Computed values

- a-(Al2O3)0.439(MgO)0.245(GeO2)0.201(SiO2)0.115: r²SCAN+rVV10 (remark: a learned potential made the glass) vibrational entropy at 300 K 1.73 k_B per atom, zero-point energy 88.1 meV/atom
- a-(Ta2O5)0.77(ZrO2)0.23: r²SCAN+rVV10 (remark: a learned potential made the glass) vibrational entropy at 300 K 2.44 k_B per atom, zero-point energy 71.3 meV/atom
- a-(ZnO)0.473(Al2O3)0.229(In2O3)0.198(Ga2O3)0.099: r²SCAN+rVV10 (remark: a learned potential made the glass) vibrational entropy at 300 K 2.36 k_B per atom, zero-point energy 70.6 meV/atom
- a-Hf0.67Zr0.33O1.607N0.262: r²SCAN+rVV10 (remark: a learned potential made the glass) vibrational entropy at 300 K 2.39 k_B per atom, zero-point energy 67.8 meV/atom
- Mo72Al28 amorphous alloy (at.%): r2SCAN meta-GGA (remark: a learned potential made the glass; some cells are partly ordered) vibrational entropy at 300 K 3.58 k_B per atom, zero-point energy 37.5 meV/atom
- a-(TiO2)0.722(SiO2)0.155(GeO2)0.093(La2O3)0.031: r²SCAN+rVV10 (remark: a learned potential made the glass) vibrational entropy at 300 K 2.07 k_B per atom, zero-point energy 78.8 meV/atom
- amorphous As30Ge24Te46: r²SCAN+rVV10 (remark: a learned potential made the glass) vibrational entropy at 300 K 5.30 k_B per atom, zero-point energy 23.1 meV/atom
- a-(Bi2O3)0.492(WO3)0.305(Nb2O5)0.102(Ta2O5)0.102: r²SCAN+rVV10 (remark: a learned potential made the glass) vibrational entropy at 300 K 3.04 k_B per atom, zero-point energy 61.0 meV/atom
- amorphous Al49La34Ba17 oxide: r²SCAN+rVV10 (remark: a learned potential made the glass) vibrational entropy at 300 K 2.57 k_B per atom, zero-point energy 68.7 meV/atom
- a-Si0.75Zr0.25O1.607N0.262: r²SCAN+rVV10 (remark: a learned potential made the glass) vibrational entropy at 300 K 1.78 k_B per atom, zero-point energy 96.4 meV/atom
- a-Ga2O3–In2O3–ZnO (45 mol% Ga2O3, 21.7 mol% In2O3, 33.3 mol% ZnO): r²SCAN+rVV10 (remark: a learned potential made the glass) vibrational entropy at 300 K 2.53 k_B per atom, zero-point energy 65.8 meV/atom
- a-C58H37Si5 (mass density 2.459 g cm⁻³): r²SCAN+rVV10 (remark: a learned potential made the glass; the glass is under strong stress) vibrational entropy at 300 K 0.535 k_B per atom, zero-point energy 221 meV/atom
- a-(HfO2)0.742(Ta2O5)0.258: r²SCAN+rVV10 (remark: a learned potential made the glass) vibrational entropy at 300 K 2.44 k_B per atom, zero-point energy 69.6 meV/atom
- amorphous Hf90Lu10 oxynitride with 50% N: r²SCAN+rVV10 (remark: a learned potential made the glass) vibrational entropy at 300 K 2.56 k_B per atom, zero-point energy 66.3 meV/atom
- amorphous Hf67Si26Zr7 oxide: r²SCAN+rVV10 (remark: a learned potential made the glass) vibrational entropy at 300 K 2.25 k_B per atom, zero-point energy 77.1 meV/atom
- Co69Fe17Ta14 amorphous alloy (at.%): r2SCAN meta-GGA (remark: a learned potential made the glass; some cells are partly ordered) vibrational entropy at 300 K 3.78 k_B per atom, zero-point energy 34.5 meV/atom